Ge₅Mn₂Ti₄ in Ibam
functional: r2SCAN
conventional cell volume (44 atoms): 664.8 Å³